First-principles data

vdW-DF3-opt1 gives AlClI2 [P1] a conventional cell volume (8 atoms) of 250.8 Å³.

DFT (r2SCAN) gives Cs2CaCdBr6 [Fm-3m] a unit cell volume (40 atoms) of 1426 Å³.

DFT (r2SCAN) gives V4Ga3Al2 [C2/m] a unit cell volume (18 atoms) of 260.8 Å³.

PET-OMat-S+D3(BJ) (machine-learned potential) predicts that Ge2N2O [Cmc2_1] has a unit cell volume (Z = 4) of 275.9 Å³.

DFT (r2SCAN) gives Ti6Mg3Li2O16 [P2_1] a unit cell volume of 590.2 Å³, a number of atoms in the cell of 54 and a volume per atom of 10.93 Å³.

LAK gives rock salt HfN [Fm-3m] a cell volume of 93.88 Å³ and a number of atoms in the cell of 8.

DFT (r2SCAN) predicts that Mo7Se8 [P-1] has a conventional cell volume (Z = 1) of 315.9 Å³ and a volume per atom of 21.06 Å³.

DFT (r2SCAN) gives Zr3HfK2O9 [P2_1/m] a unit-cell volume of 456.3 Å³, a number of formula units Z of 2 and a volume per atom of 15.21 Å³.

r2SCAN+rVV10 gives TaCuRb2Te4 [Fddd] a unit-cell volume (64 atoms) of 2318 Å³.

DFT (r2SCAN) gives Rh2BaSi2 [I4/mmm] a cell volume V of 206.2 Å³ and a number of formula units Z of 2.

DFT (LDA) gives WMoS2Se2 [P3m1] a unit cell volume of 109.4 Å³, a number of atoms in the cell of 6 and a volume per atom of 18.23 Å³.

DFT (r2SCAN) predicts that LiCa2AlSi2 [Pmc21] has a unit cell volume of 250.1 Å³ and a number of atoms in the cell of 12.

DFT (r2SCAN) gives Pt6Rh5Cr [Immm] a volume of the unit cell of 348.0 Å³ and a number of atoms in the cell of 24.

DFT (PBEsol) predicts that VTa2Na9Te12 [P3m1] has a unit cell volume of 727.0 Å³, a number of atoms in the cell of 24 and a volume per atom of 30.29 Å³.

MACE-MPA-0 (machine-learned potential) gives SnMn7 [I4/mmm] (remark: not the ground state) a cell volume V of 199.0 Å³ and a number of atoms in the cell of 16.

MACE-MPA-0 (machine-learned potential) gives Mo5NbTi2 [C2/m] a conventional cell volume (16 atoms) of 258.0 Å³.